Computed values

[r2SCAN with HSE06 band edges] orthorhombic LiSi2N3 in Cmc21, Si_N center, Wyckoff position 4a (0, 0.23, 0.57) (remark: further charges may be stable): N_unpaired (q = +3) = 0.00, N_unpaired (q = +2) = 1, N_unpaired (q = 0) = 1, N_unpaired (q = -1) = 0.00
[r2SCAN with HSE06 band edges] rhombohedral MgS (magnesium sulfide) in R3m, Vac_S center, Wyckoff position 3a (0, 0, 0.31): N_unpaired (q = +2) = 0.00, N_unpaired (q = +1) = 1, N_unpaired (q = 0) = 0.00, N_unpaired (q = -1) = 1
[r2SCAN with HSE06 band edges] ZrO2 in P42/nmc, Ru on Zr's site (remark: further charges may be stable): N_unpaired (q = +4) = 2, N_unpaired (q = +2) = 2, N_unpaired (q = +1) = 3, N_unpaired (q = 0) = 0.00, N_unpaired (q = -1) = 1, N_unpaired (q = -4) = 0.00
[r2SCAN with HSE06 band edges] triclinic MgS2O7 (magnesium pyrosulfate) in P-1, Vac_O center, Wyckoff site 2i, x = 0.22, y = 0.52, z = 0.86 (remark: From another starting structure this defect rearranged the whole cell, so a lower form exists, its energies are upper limits, and its levels may be wrong): N_unpaired (q = +2) = 0.00, N_unpaired (q = +1) = 1, N_unpaired (q = 0) = 0.00, N_unpaired (q = -1) = 1, N_unpaired (q = -2) = 0.00